Simulation summary

We ran DFT-r2SCAN on a-Fe59B32Co9 (remark: a learned potential made the glass) and found that its vibrational contribution to the entropy at 300 K is 2.66 k_B per atom and its zero-point energy per atom is 57.1 meV atom⁻¹.